Simulation summary

| crystal | space group | case | method | remark | result |
|---|---|---|---|---|---|
| rhombohedral MoS2(0001) contacted by tetragonal MoSi2(001) | - | - | r2SCAN+rVV10 with HSE06 band edges | this method failed a lab check: a barrier's change between two metals on one substrate | electron barrier 0.605 eV; hole barrier 0.806 eV |
| SrYAgTeSe2 | Cmcm | - | r2SCAN+rVV10 shifted to the HSE06 gap | - | refractive index at 589 nm (along a) 2.88; refractive index at 589 nm (along b) 2.84; refractive index at 589 nm (along c) 2.90 |
| Sr2Eu(AsO4)2 | R-3m | - | r²SCAN | - | absorption of a small sphere in water (400 to 700 nm) 2.0 μm²/μm³; absorption of a small sphere in water (700 to 1350 nm) 0.45 μm²/μm³ |
| amorphous Si64Al36 oxynitride with 42% N | - | - | r2SCAN+rVV10 | a learned potential made the glass | density 2.893 g/cm³; Young's modulus 161.935 GPa; mean coordination of the cations 4.100; mean bond length 1.747 Å; formation energy -2.155 eV/atom |
| BeGaBO4 | R-3 | - | HSE | - | calculated band gap 6.28 eV |
| Ni6Ge2Si | P-62m | - | r²SCAN | - | shear modulus 54.8 GPa; Young's modulus 150 GPa; Poisson ratio 0.37; density 8.40 g/cm³; hydrostatic bulk modulus 177 GPa; universal anisotropy index 4.5 |
| TiW2Al5 | P4/mmm | +1% axial strain in the [110] direction | HSE | - | calculated band gap 0.00 eV |
| C4H6NO5Rh | P2_1/c | - | r2SCAN+rVV10 | - | volume 10.1 Å³/atom |
| Pt/GaN junction, Pt(311) on GaN(10-10), with Se_N at the interface | - | areal density 2.02 × 10¹⁴ cm⁻² | r²SCAN | a lone dopant may differ; an idealized interface; this method failed its lab check on Si and Ge | electron barrier 0.88 eV; hole barrier 1.48 eV |
| VRh6Zn | P4/mmm | - | r²SCAN | - | states at the Fermi level per eV per atom of its element (V 3d) 1.14; states at the Fermi level per eV per atom of its element (Rh 4d) 1.02; states at the Fermi level per eV per atom of its element (Zn 3d) 0.040 |
| CaZnGe2 | R-3m | - | LDA | - | volume 19.5 Å³/atom |
| BaZnSn | P6_3/mmc | electrons | r2SCAN + SOC | The undoped crystal's own electrons and holes change the coefficient by 10 μV/K or more up to 10²¹ per cm³ at 300 K, up to 10²¹ at 600 K and up to 10²¹ at 900 K, and the second set's often at heavier doping and lower temperature too. Those values hang on the overlap, and on giving electrons and holes the same relaxation time. r2SCAN can close a real gap | highest power factor over relaxation time (300 K) 1.3 ×10¹⁰ W/(m K² s); highest power factor over relaxation time (600 K) 5.8 ×10¹⁰ W/(m K² s); highest power factor over relaxation time (900 K) 11 ×10¹⁰ W/(m K² s) |